First-principles data

Q: What does r²SCAN give for tetragonal Ga$_{2}$ZnRh$_{4}$Mg [P4/mmm] (P4/mmm order with 100% unlike pairs)?
A: The density of states within about 0.4 eV of the Fermi energy is 0.284 states/eV per atom.

Q: What does r²SCAN+rVV10 give for RuSbTe4 [P2/m]?
A: The average volume per atom is 27.4 Å3/atom.

Q: What does PET-MAD-S 1.6+D3(BJ) (machine-learned potential) give for rhombohedral AuLi$_{3}$Cl$_{4}$ [R3m]?
A: The lowest ω$_{opt}$(Γ) (< 0 if imaginary) is -85.29 cm-1.

Task: estimate the PET-OMat-S (machine-learned potential) result for trigonal Ga$_{2}$NiRu$_{3}$ [P$\bar{3}$m1].
Answer: single-crystal elastic constant C44 80.99 GPa, ν$_{VRH}$ 0.303, longitudinal sound velocity v$_{l}$ (polycrystalline) 5.654 km/s, transverse sound velocity v$_{t}$ of the polycrystalline aggregate 3.005 km/s and Debye temperature Θ$_{D}$ from the average sound velocity 420.9 K

Q: What does HSE06 give for Rb2KOBr [P4/mmm]?
A: The computed VBM–CBM gap is 1.76 eV.

Task: estimate the r²SCAN result for tetragonal CuNiSc$_{2}$C [P4/mmm].
Answer: incompressibility 130 GPa

Task: estimate the r²SCAN result for triclinic Ca$_{3}$SiO$_{4}$Br$_{2}$ [P$\bar{1}$].
Answer: static k value 12.4

Q: What does r²SCAN give for monoclinic Mo$_{2}$InBi$_{3}$O$_{12}$ [C2/c]?
A: The electric field gradient (EFG) V$_{zz}$ at indium nuclei is -8.45 ×10²¹ V/m², the electric field gradient asymmetry η at the indium nucleus is 0.07, the magnitude of the In quadrupole coupling constant is 158 MHz, the highest zero-field quadrupole resonance frequency of the In nuclei is 26.3 MHz, the electric field gradient (EFG) V$_{zz}$ at molybdenum nuclei is 4.61 ×10²¹ V/m² and the electric field gradient asymmetry η at the molybdenum nucleus is 0.53.

Q: What does r²SCAN+rVV10 with HSE06 band edges give for a Li-for-Cd substitution in zincblende CdTe [F$\bar{4}$3m] (in the growth that favours it most)?
A: The midgap formation energy is 0.19 eV.

Task: estimate the r²SCAN result for tetragonal Al$_{4}$InPt$_{3}$Y$_{2}$ [P$\bar{4}$m2].
Answer: volume-normalized absorption cross section of a small nanosphere in water (400–700 nm) 24 μm²/μm³ and volume-normalized absorption cross section of a small nanosphere in water (700–1350 nm) 5.6 μm²/μm³

Q: What does r²SCAN give for monoclinic AgNiLa$_{3}$ [C2/m]?
A: The volume-normalized absorption cross section of a small nanosphere in water (400–700 nm) is 19 μm²/μm³ and the volume-normalized absorption cross section of a small nanosphere in water (700–1350 nm) is 4.9 μm²/μm³.

Q: What does r²SCAN give for AmMoO6 [P21/c]?
A: The energy above the hull (EAH) is 65 meV atom⁻¹, the cohesive energy (E$_{coh}$) is 5.25 eV atom⁻¹, the density is 5.20 g cm⁻³ and the formation energy per atom including spin-orbit coupling is -2.209 eV atom⁻¹.

Task: estimate the r²SCAN result for cubic Co$_{7}$Fe$_{9}$ [Pm$\bar{3}$m].
Answer: magnetic moment 2.41 μB per atom

Q: What does r²SCAN give for hexagonal BiSnTi$_{4}$N$_{2}$ [P$\bar{6}$m2]?
A: The 6s orbital population per Bi atom (occupied states) is 1.7, the occupied Bi 6s band center relative to the Fermi level is -11.90 eV, the 6p orbital population per Bi atom (occupied states) is 3.3, the occupied Bi 6p band center relative to the Fermi level is -3.83 eV, the 2p orbital population per N atom (occupied states) is 4.1 and the occupied N 2p band center relative to the Fermi level is -5.50 eV.

Task: estimate the r²SCAN result for Cu3P4S3Br3 [Pnma].
Answer: electron effective mass along b 2.2 mₑ, conduction-band effective mass along a 2.7 mₑ and electron effective mass along the c axis 8.5 mₑ

Task: estimate the r²SCAN result for tetragonal ZnPt$_{2}$Ni [P4/mmm].
Answer: shear modulus G 78 GPa and E 208 GPa